With r2SCAN, we obtain for lanthanum vanadium silver nitride (La₂VAgN) in P4/mmm a formation energy per atom of -0.72 eV atom⁻¹.
Calculations on SrLaPd6Au4 in Immm with r2SCAN (remark: doubtful: the average over energy may be far from the value at the Fermi level itself, and can even change the other way) yield a density of states N(E) averaged over approximately E_F ± 0.4 eV of 0.427 states/eV per atom.
Calculations on intermetallic Mg₈Au₃Sn₂ in Cmmm with r2SCAN yield an imaginary part of the interband dielectric function at 3 eV of 16 and an imaginary part of the interband dielectric function at 5 eV of 3.6.
Calculations on Y₄ZnC₂S in P6̄m2 with r2SCAN yield a sulfur 3p band centre (filled states only, Fermi level at zero) of -3.90 eV.
Calculations on copper vanadium sulfide (Cu₂V₇S₁₂) in P1̄ with r2SCAN yield a Cu 3d orbital occupancy per atom of 9.6, a copper 3d band centre (filled states only, Fermi level at zero) of -2.39 eV, a V 3d orbital occupancy per atom of 3.7, a vanadium 3d band centre (filled states only, Fermi level at zero) of -2.28 eV, a S 3p orbital occupancy per atom of 4.7 and a sulfur 3p band centre (filled states only, Fermi level at zero) of -3.85 eV.
Calculations on conduction electrons in Ba₂Ca₂P₂S in I4/mmm with r²SCAN+SOC (remark: The undoped crystal's own electrons and holes change the coefficient by 10 μV/K or more up to 10¹⁸ per cm³ at 900 K, and the second set's often at heavier doping and lower temperature too. Those values hang on the gap, and on giving electrons and holes the same relaxation time. r2SCAN usually makes a gap too narrow. HSE06 gives these bands a gap of 1.13 eV) yield a maximum PF/τ at 300 K of 3.3 ×10¹⁰ W/(m K² s), a maximum PF/τ at 600 K of 9.0 ×10¹⁰ W/(m K² s) and a maximum PF/τ at 900 K of 15 ×10¹⁰ W/(m K² s).
With r2SCAN, we obtain for intermetallic Ta₂Rh₃Pt₄ in C2/m an elastic stiffness constant C46 of 3.6 GPa.
With HSE06, we obtain for SrTaNO₂ in Ima2 a theoretical VBM–CBM gap of 1.79 eV. Experimentally, SrTaNO2 (perovskite, I4/mcm) has an optical gap of 2.2 eV (diffuse reflectance).
With r2SCAN, we obtain for ullmannite-type IrSbS a per-axis rms displacement of Ir atoms from equilibrium at 298 K of 0.053 Å, a per-axis rms displacement of Sb atoms from equilibrium at 298 K of 0.057 Å and a per-axis rms displacement of S atoms from equilibrium at 298 K of 0.062 Å.
With r2SCAN, we obtain for intermetallic ScRhAl in Imma an unscreened plasma frequency of 4.43 eV, a Fermi velocity v_F (rms) of 4.43 ×10⁵ m/s, an electrical resistivity times electron MFP of 12.1 ×10⁻¹⁶ Ω m², a minimum plasma energy ħω_p of 3.47 eV, a maximum plasma frequency of 5.12 eV and a ρ × λ (best axis) of 9.49 ×10⁻¹⁶ Ω m².
Calculations on TaPd12Au3 in P4/mmm with r2SCAN yield a N(E_F) of 0.77 per eV per atom.
With r²SCAN+U, we obtain for K3Pu2O7 in Cmc21 a shortest Pu–O bond length of 1.90 Å and a shortest K–O bond length of 2.63 Å.
With r²SCAN+rVV10, we obtain for thallium copper scandium chloride (TlCuScCl₆) in C2 an effective mass of electrons at an angle of 4° to the normal of the (100) plane of 20 m_0 and an electron effective mass along the b axis of 21 m_0.
Calculations on SrPt2GeAl in I-4m2 with MS0 yield an atomic volume of 19.7 A^3/atom.
Calculations on MnHPO₃ in P2₁/c with HSE06 yield a theoretical smallest valence-to-conduction band separation at the same k-point of 5.74 eV.
With r²SCAN+SOC, we obtain for positive charge carriers (holes) in KNaGeO₃ in Pna2₁ (remark: The holes are so heavy that they may hop rather than move in bands, which the calculation assumes) a thermoelectric power at 900 K and a carrier density of 1e+18 cm⁻³ of 839 uV/K, a thermoelectric power at 900 K and a carrier density of 1e+19 cm⁻³ of 641 uV/K, a thermoelectric power at 900 K and a carrier density of 1e+20 cm⁻³ of 442 uV/K and a thermoelectric power at 900 K and a carrier density of 1e+21 cm⁻³ of 242 uV/K.
Calculations on K2LaAcTe4 in P2/m with HSE06 yield a theoretical smallest valence-to-conduction band separation at the same k-point of 2.35 eV, a theoretical band gap including spin-orbit coupling of 2.02 eV and a theoretical lowest direct bandgap including spin-orbit interaction of 2.04 eV.
With HSE06, we obtain for ordered Mo₀.₃₇₅W₀.₆₂₅ in Pmm2 an atomic volume of 15.9 A^3/atom.
With SCAN, we obtain for Hf2Ti2Al3 in P6/mmm an atomic volume of 17.6 A^3/atom.
Calculations on thorium platinum silicide (ThPt₂Si₂) in P4/nmm with r2SCAN yield an unscreened plasma frequency of 4.06 eV, a Fermi velocity v_F (rms) of 6.19 ×10⁵ m/s, an electrical resistivity times electron MFP of 19.0 ×10⁻¹⁶ Ω m², a minimum plasma energy ħω_p of 2.27 eV, a maximum plasma frequency of 4.71 eV and a ρ × λ (best axis) of 14.1 ×10⁻¹⁶ Ω m².
With r2SCAN, we obtain for Pt2CuAu in I4/mmm (on the lattice of Pt2CuZn) a mean nearest-neighbour distance of 2.646 Å and an average nearest-neighbor distance at the 12-coordinate Au site of 2.700 Å.
With r2SCAN, we obtain for Ti2Ni3Cu2 in C2/m a formation energy per atom of -0.31 eV atom⁻¹.
With r2SCAN, we obtain for Zr2NiPdSn2 in Pm a convex hull distance ΔE_hull of 11 meV/atom, a cohesive energy (E_coh) of 5.24 eV atom⁻¹, a calculated density of 7.99 g/cc and an E_form (SOC) of -0.797 eV atom⁻¹.
With r2SCAN, we obtain for K2SrCu(NO2)6 in Fmmm an electron effective mass along the a axis of 20 m_0.
Calculations on Ba3Lu4O9 in R32 (+1% biaxial strain in the (0001) plane) with PBEsol (remark: without LO-TO splitting) yield a highest phonon wavenumber at q = 0 (without LO–TO splitting) of 664 1/cm.
Calculations on Ba4Zn3Si5 in P-6m2 with r2SCAN yield a shear modulus G of 30.6 GPa, a modulus of elasticity of 75.5 GPa, a Poisson's ratio of 0.23, a calculated density of 4.62 g/cc, an inverse volume compressibility of 47.2 GPa and a Ranganathan–Ostoja-Starzewski anisotropy index of 0.05.
With r²SCAN with HSE06 band edges, we obtain for Be on Ga2AsSb(001) (remark: this method failed a lab check: a barrier's change between two contacts on one III–V crystal; this method failed a lab check: a barrier's change between two nitrides or other such compounds on Si or Ge) an electron barrier height of 0.04 eV and a hole barrier height of 0.37 eV.
With r²SCAN+rVV10, we obtain for the (010) face of lanthanum scandium nickel sulfide (LaScNiS₃) in P2₁/m (9.3 Å slab) a surface energy per unit area of 1.21 J/m2.
With HSE06, we obtain for the (101) face of CaMg₃SiN₄ in I4₁/a (Mg termination above Mg (out of MgN), MgN, N (out of MgN) and CaMg, from the bulk band edges) a surface electron affinity of 0.05 eV.
Calculations on CuHF3 in P21/c with r²SCAN+U yield a shortest H–F bond length of 1.04 Å and a shortest Cu–F bond length of 1.91 Å.
Calculations on a Ga_Zn center (site 4 of 4) in cadmium zinc telluride (Cd₃Zn₄Te₇) in R3m (dopant: Ga, 8.33%) with HSE06 yield a theoretical energy gap between occupied and unoccupied states of 0.000 eV.
With TM, we obtain for intermetallic Fe₅CoNi in R3m a net spin moment of 1.10 μB per atom.